First-principles data

| compound | symmetry | theory | total magnetic moment per formula unit [Bohr magnetons] |
|---|---|---|---|
| SrY2Se4 | Pnma | r2SCAN | 0.00 |
| Na<sub>3</sub>GaGeO<sub>5</sub> | Pna2<sub>1</sub>, no. 33 | r2SCAN | 0.00 |
| AgCuWTe<sub>4</sub> | I222, no. 23 | r²SCAN+rVV10 | 0.00 |
| rhombohedral Sb2Se3 | R-3m | r²SCAN+D4 | 0.00 |